Formula; Space group; Functional; Magnetic moment [μB/formula unit]
ScTa4C5; I4/m; GGA-PBE; 0.00